Calculated properties

## rhombohedral NaIrF6 (R-3), -1.5% uniaxial strain along [1-100]
r2SCAN meta-GGA results
remark: doubtful: the cells may be in different spin or electronic states, so their differences needn't come from the stated change
wavenumber of the lowest-lying optical phonon at the Brillouin zone centre (negative if imaginary): 82.57 cm⁻¹

## orthorhombic W2RuNi (Pmm2), +2% uniaxial strain along [001]
DFT (PBEsol) results
wavenumber of the lowest-lying optical phonon at the Brillouin zone centre (negative if imaginary): 79.19 cm⁻¹

## orthorhombic MnBi2 (Pnnm)
DFT (PBEsol) results
remark: not the ground state
wavenumber of the lowest-lying optical phonon at the Brillouin zone centre (negative if imaginary): 46.50 cm⁻¹

## rhombohedral Pb3HgS3Se (R3m)
PET-OMAD-S (machine-learned potential) results
wavenumber of the lowest-lying optical phonon at the Brillouin zone centre (negative if imaginary): 36.68 cm⁻¹

## tetragonal Zr2N (I41/amd), +4.5% biaxial strain in the (001) plane
DFT (PBEsol) results
wavenumber of the lowest-lying optical phonon at the Brillouin zone centre (negative if imaginary): 164.2 cm⁻¹

## orthorhombic Rb2PtO2 (Immm)
SevenNet-l3i5 (machine-learned potential) results
wavenumber of the lowest-lying optical phonon at the Brillouin zone centre (negative if imaginary): 51.64 cm⁻¹

## Ca2HfSnO6 (C2/m)
r2SCAN meta-GGA results
wavenumber of the lowest-lying optical phonon at the Brillouin zone centre (negative if imaginary): 71.62 cm⁻¹
mean electronic dielectric constant ε∞: 3.919
static refractive index n(0) averaged over directions: 1.980

## CuHg2InSe4 (I-4), +1% biaxial strain in the (001) plane
r2SCAN meta-GGA results
wavenumber of the lowest-lying optical phonon at the Brillouin zone centre (negative if imaginary): 28.45 cm⁻¹

## orthorhombic ordered Ga0.75Al0.25Sb (Amm2)
DFT (PBEsol) results
wavenumber of the lowest-lying optical phonon at the Brillouin zone centre (negative if imaginary): 40.89 cm⁻¹
Tr(κL)/3 at room temperature: 27.58 W/(m K)
mean phonon thermal conductivity κph at room temperature, excluding phonon-isotope scattering: 28.15 W/(m K)

## hexagonal Y2LaSi6 (P6/mmm)
DFT (PBEsol) results
wavenumber of the lowest-lying optical phonon at the Brillouin zone centre (negative if imaginary): 101.6 cm⁻¹
phonon contribution to the basal-plane electrical resistivity at room temperature: 25.99 μΩ cm
phonon-limited electrical resistivity ρc at room temperature: 39.77 μΩ cm
total EPC strength λ: 0.910
electron mean free path at room temperature: 3.561 nm

## monoclinic NbOFBr2 (C2)
rVV10 results
wavenumber of the lowest-lying optical phonon at the Brillouin zone centre (negative if imaginary): 44.38 cm⁻¹

## cubic ScTiCo4 (F-43m)
PET-OMat-S (machine-learned potential) results
wavenumber of the lowest-lying optical phonon at the Brillouin zone centre (negative if imaginary): 126.8 cm⁻¹

## hexagonal Ta2RuN (P-6m2)
PET-OMat-S (machine-learned potential) results
wavenumber of the lowest-lying optical phonon at the Brillouin zone centre (negative if imaginary): 82.65 cm⁻¹

## zinc-blende SiGe (F-43m), +2.4% biaxial strain in the (110) plane, other dimensions held
GFN1-xTB (tight binding) results
wavenumber of the lowest-lying optical phonon at the Brillouin zone centre (negative if imaginary): 294.5 cm⁻¹

## LaTiBN (P4/nmm)
DFT (PBEsol) results
wavenumber of the lowest-lying optical phonon at the Brillouin zone centre (negative if imaginary): 98.50 cm⁻¹

## monoclinic Zr2CoNi (P21/m), at 12 GPa
PET-OMAD-S (machine-learned potential) results
wavenumber of the lowest-lying optical phonon at the Brillouin zone centre (negative if imaginary): 112.6 cm⁻¹